A neutral O vacancy in La3ScO6 (Cmc21) (site 4a at 0 0.46 0.73, O-rich) was studied in DFT (r2SCAN), where its unrelaxed defect formation energy equals 6.79 eV and its Δμ_tot equals 0.0 μ_B.

The (010) surface plane of double perovskite Sr₂InIrO₆ (O termination above O and SrO, from the bulk band edges) was studied in DFT (r2SCAN), where its valence band maximum below the vacuum level equals 5.1 eV.

Within mBEEF, ScInGaCrO₆ (R3) is found to have a largest atomic spin magnetic moment of 2.912 μ_B.

Within DFT (r2SCAN), Nb in dilute solid solution in tetragonal Pt₂Si (remark: it replaces Si; with a chemical potential of -1.88 eV for the replaced atom) is found to have a ΔH_sol (elemental solute reference) of 0.07 eV.

Within r²SCAN+rVV10, C₆H₁₀O₆ (C2) is found to have a linear pressure coefficient of Eg of -101 meV/GPa, a calculated change in band gap per unit volumetric strain of 1.60 eV, a calculated direct band gap deformation potential ∂Eg,dir/∂ln V of 1.53 eV and a hydrostatic bulk modulus of 15.8 GPa.

Within DFT (r2SCAN), K₄Ca(CN₂)₃ (Im3̄m) is found to have a Vzz(K) of -0.21 ×10²¹ V/m², a K-site field-gradient asymmetry parameter of 0.00, a magnitude of e²qQ/h at the K site of 0.306 MHz, a highest zero-field quadrupole resonance frequency of the K nuclei of 0.153 MHz, a Vzz(Ca) of 0.00 ×10²¹ V/m² and a Vzz(C) of -3.70 ×10²¹ V/m².

Ba4AsBr2Cl3 (Imm2) was studied in DFT (PBEsol), where its direction-averaged optical dielectric constant equals 4.036 and its static refractive index n(0) averaged over directions equals 2.009.

Within DFT (r2SCAN), Na6RhF12 (P-1) is found to have a magnetic moment per atom of 0.2 μB per atom.

Mg2Ni3Ge2 (R3m) was studied in DFT (r2SCAN), where its ωp equals 4.83 eV, its RMS Fermi velocity equals 5.06 ×10⁵ m/s, its ρ0λ product equals 11.9 ×10⁻¹⁶ Ω m², its smallest intraband plasma frequency equals 4.20 eV, its Drude plasma energy (maximum over directions) equals 5.12 eV and its ρ0λ along the best axis equals 11.1 ×10⁻¹⁶ Ω m².

monazite LaCrO₄ was studied in r²SCAN+U, where its K/G equals 2.44, its speed of longitudinal sound waves equals 5.65 km/s, its shear-wave speed cs equals 2.91 km/s, its average acoustic velocity equals 3.26 km/s, its T_Debye equals 405 K and its lower limit of lattice thermal conductivity equals 1.1 W/(m·K).

K3Nd2SbTe6 (C2/m) was studied in r²SCAN+rVV10 shifted to the HSE06 gap (remark: 4f levels left out), where its calculated blueshift of the absorption onset from the bandgap equals 0.12 eV, its direct-transition absorption onset at α = 10 × 10⁴ cm⁻¹ equals 2.51 eV, its optical absorption coefficient for vertical transitions at a wavelength of 589 nm equals 0.00 per μm and its ideal solar conversion efficiency of a 0.5 micron thick PV cell without phonon-assisted absorption equals 12.4 %.

La4Y2Cu3P3O6 (Cmcm) was studied in hybrid DFT (HSE06), where its calculated minimum direct energy gap equals 1.16 eV and its calculated band gap with SOC equals 1.14 eV.